| compound | space group | method | elastic constant C12 [GPa] | elastic constant C44 [GPa] | largest spin moment on one atom [μB] | Poisson's ratio (Hill average) | longitudinal speed of sound in a polycrystal [km/s] | transverse speed of sound in a polycrystal [km/s] |
|---|---|---|---|---|---|---|---|---|
| VMnCoSi | F-43m | DFT (PBEsol) | 224.1 | 135.9 | 0.611 | 0.339 | 7.245 | 3.579 |